compound; symmetry; theory; result
FeSiP3O11; R-3c; r²SCAN+U; "cell volume V (hexagonal axes) 2356 Å³; number of formula units Z 12; volume per atom 12.27 Å³"
PbSnGe2; Pmm2, No. 25; MACE-MPA-0 (machine-learned potential); "cell volume V 101.1 Å³; number of formula units Z 1; volume per atom 25.28 Å³"
Mg3O5Se; P-1, No. 2; r²SCAN+rVV10; cell volume V (Z = 4) 459.0 Å³
PaBN; Cmcm; r2SCAN; "cell volume V 145.2 Å³; number of atoms in the cell 12"
Hf4Sc3N8; R-3m, No. 166; r2SCAN; cell volume V (hexagonal axes, 45 atoms) 532.8 Å³
InCu2Sc2; P4/mbm, No. 127; r2SCAN; "cell volume V 179.0 Å³; number of atoms in the cell 10; volume per atom 17.90 Å³"
EuHf(BO3)2; R-3; r2SCAN; cell volume V (hexagonal axes, Z = 3) 363.0 Å³
Cu3P; P6_322, No. 182; MACE-MPA-0 (machine-learned potential); "cell volume V 114.0 Å³; number of atoms in the cell 8; volume per atom 14.24 Å³"
TaInF3; P-1, No. 2; r2SCAN; "cell volume V 1559 Å³; number of atoms in the cell 80; volume per atom 19.49 Å³"
Pt4Rh4W; I4/mmm, No. 139; r2SCAN; "cell volume V 261.9 Å³; number of formula units Z 2"
AlIn2Sc3N6; Amm2, No. 38; SevenNet-l3i5 (machine-learned potential); cell volume V (Z = 2) 280.0 Å³
Nb2Rb2P2S11; P2_1/m, No. 11; r²SCAN+rVV10; cell volume V (Z = 2) 860.9 Å³